Simulation summary

## Sn$_{4}$Sc$_{4}$La$_{5}$ (#87)
DFT (r2SCAN) results
total spin moment per formula unit: 6.41 μB

## GaCoSe$_{3}$ (#15)
r²SCAN+rVV10 results
magnetic moment per formula unit: 0.00 μB

## Cu$_{2}$Pd$_{5}$RuSc$_{8}$ (#129)
DFT (r2SCAN) results
remark: the magnetic order is undecided
net magnetic moment: 0.00 μB/formula unit

## Ga$_{12}$SrO$_{19}$ magnetoplumbite
r²SCAN+rVV10 results
total magnetic moment: 0.00 μB/formula unit

## L12 NiFe$_{3}$
DFT (r2SCAN) results
magnetic moment: 9.2 μB/formula unit

## Zn$_{3}$Mn (#194)
DFT (PBE) results
total spin moment per formula unit: 3.17 μB

## CrAu$_{4}$ (#87)
DFT (r2SCAN) results
remark: not the ground state
magnetic moment per formula unit: 4.05 μB

## ZnPd$_{3}$Ni (#107)
DFT (r2SCAN) results
remark: the magnetic order is undecided
total magnetic moment per formula unit: 1.36 μB

## SrGeO$_{4}$H$_{2}$ (#9)
r²SCAN+rVV10 results
magnetic moment per formula unit: 0.00 μB

## PaS3 (P21/m)
r²SCAN+rVV10 results
net moment: 0.33 μB/formula unit

## Be$_{2}$CaN$_{2}$ (#140)
r²SCANh results
total magnetic moment per formula unit: 0.00 μB

## Ba2ZrSnO6 (P4/mmm)
DFT (r2SCAN) results
total spin moment: 0.00 μB per formula unit